{"compound": "ilmenite-type SnMgO₃", "method": "DFT (PBEsol)", "computed VBM–CBM gap [eV]": 2.71, "experiment": "SnMgO3 (phase not stated): optical gap = 3.38 eV (film, direct allowed, spray-deposited from 1:1 Mg:Sn solution, annealed at 500 C, Tauc plot)"}
{"compound": "L12 Ni₃Ge", "space_group": "Pm-3m", "system": "at 4 GPa", "method": "SevenNet-0 (machine-learned potential)", "lowest optical phonon frequency at Γ (imaginary shown as negative) [cm-1]": 139.3}
{"compound": "AlPdSc", "space_group": "Pnma", "method": "r2SCAN meta-GGA", "ρ [g cm⁻³]": 5.62, "cohesive energy per atom [eV/atom]": 4.80, "density of states at the Fermi level [per eV per atom]": 0.45}
{"compound": "Al₂PtLi", "space_group": "Fm-3m", "system": "on the lattice of LiPtGa2", "method": "DFT (PBEsol)", "mean nearest-neighbor separation [angstrom]": 2.636, "average Al-site bond length (8 nearest neighbors) [angstrom]": 2.636}
{"compound": "NbTiGe", "space_group": "P3m1", "method": "vdW-DF-cx", "average volume per atom [Å³/atom]": 17.2}
{"compound": "CdTiB₂O₆", "space_group": "P-31c", "method": "r²SCAN+rVV10", "formation enthalpy [eV/atom]": -2.62}
{"compound": "NiTa₄P", "space_group": "P4/mcc", "method": "r2SCAN meta-GGA", "B_0 [GPa]": 235}
{"compound": "PtMnY", "space_group": "Imma", "method": "r2SCAN meta-GGA", "average volume per atom [Å³/atom]": 18.7}
{"compound": "half-Heusler HfNiSn", "space_group": "F-43m", "method": "r2SCAN meta-GGA", "ρ [g cm⁻³]": 10.53, "decomposition energy (negative if stable) [meV atom⁻¹]": -199, "cohesive energy per atom [eV/atom]": 5.44, "experiment": "density = 10.5 g/cm³ (AgAsMg type, powder, X-ray density)"}
{"compound": "LiGe2N3", "space_group": "Imm2", "method": "r²SCAN+rVV10 with independent particles and HSE06's gap", "ion-clamped dielectric constant within the independent-particle approximation (IPA)": 4.61, "Abbe number (ν_d)": 30.0, "spread of the absorption onset energy E_onset between polarisations [eV]": 1.02, "optical absorption coefficient α at 589 nm [per μm]": 0.00}
{"compound": "rock-salt TlCl", "space_group": "Fm-3m", "method": "PET-MAD-S 1.6 (machine-learned potential)", "Voigt–Reuss–Hill shear modulus [GPa]": 5.72, "aggregate Young's modulus Y (VRH) [GPa]": 15.72, "relative energy E_rel vs. the CsCl-type polymorph [meV atom⁻¹]": 9.16, "Poisson's ratio from the Hill-averaged bulk and shear moduli": 0.374, "experiment": "TlCl (Pm-3m): shear modulus = 9 GPa, Young's modulus = 25 GPa, Poisson's ratio = 0.33"}
{"compound": "TiFeCo₂S₄", "space_group": "Cm", "method": "r2SCAN meta-GGA", "maximum local magnetic moment [μ_B]": 3.19, "spontaneous magnetization [T]": 0.00}
{"compound": "ZnTe", "system": "-1% biaxial strain in the (001) plane", "method": "DFT-LDA", "directionally averaged hole effective mass (harmonic mean) [m_0]": 0.182, "strain-induced change in total energy [meV atom⁻¹]": 1.268, "mean in-plane stress σ_∥ (positive = tensile) [GPa]": -0.751, "experiment": "unstrained ZnTe (F-43m): hole mass = 0.68 m_e"}
{"compound": "HfSiC₂", "space_group": "P3m1", "system": "+1.6% biaxial strain in the (0001) plane", "method": "PBEsol on HSE06 bands + spin-orbit coupling", "300 K electron mobility averaged over x, y and z [cm2/V·s]": 504.8, "mean μ_e in the strained plane at 300 K [cm2/V·s]": 702.9, "μ_e,⊥(300 K) along the strain-plane normal [cm2/V·s]": 108.8}
{"compound": "LaIO₄", "space_group": "Pc", "method": "r²SCAN+D4", "ρ [g cm⁻³]": 5.94, "decomposition energy (negative if stable) [meV atom⁻¹]": 41}
{"compound": "ordered GaP₀.₅As₀.₅", "space_group": "P-4m2", "system": "on the lattice of Al2PAs", "method": "HSE06@PBE", "computed direct band gap [eV]": 1.831, "experiment": "GaP0.5As0.5 (alloy, F-43m): smallest direct gap = 2.04 eV (polycrystal, 1e+17 carriers per cm³, 300 K, electroreflectance)"}